Task: estimate the r2SCAN result for h-zirconium ruthenium phosphide.
Answer: rigidity modulus 95.4 GPa, modulus of elasticity in tension 251 GPa, negative ratio of transverse to axial strain 0.31, mass per unit volume 8.12 g/cm³, bulk modulus 224 GPa and universal anisotropy index A^U 0.05

Task: estimate the r2SCAN result for Be2SnGeP4 (I-4).
Answer: E_hull 15 meV atom⁻¹, cohesive energy per atom 3.84 eV/atom, mass per unit volume 3.70 g/cm³ and formation energy per atom including spin-orbit coupling -0.305 eV/atom

Task: estimate the r2SCAN result for a neutral strontium-site vacancy (VSr) in Sr2Ir3O8 (C2/m) (Sr-rich regime).
Answer: defect formation energy 6.75 eV

Q: What does r2SCAN give for AgNiPtO4 (Imma)?
A: The mean density of states in a window of roughly ±0.4 eV centred on E_F is 0.223 states/eV per atom, the spin polarisation near the Fermi level is 64.13 % and the maximum spin magnetic moment on a single atom is 1.050 μB.

Q: What does HSE06 give for CsMg6Al5Te14 (P1)?
A: The calculated smallest valence-to-conduction band separation at the same k-point is 2.98 eV.

Task: estimate the r2SCAN+rVV10 with HSE06 band edges result for mercury on the indium site (HgIn) in HgInAsSe (R3m).
Answer: (0/-) acceptor level above the valence band 0.02 eV and (0/-) acceptor level below the conduction band 0.18 eV

Task: estimate the r2SCAN result for FeB-type YPt.
Answer: calculated energy gap 0.00 eV

Task: estimate the r2SCAN+rVV10 result for NaLi3Ag2Sb2 (P-4m2).
Answer: ΔE_f -0.46 eV/atom